Ge₁₉Sb₄I₄ (P-43n), element: Sb / r²SCAN+rVV10, harmonic / square root of the one-axis MSD of antimony atoms at 298 K from vdW-corrected r²SCAN: 0.085 Å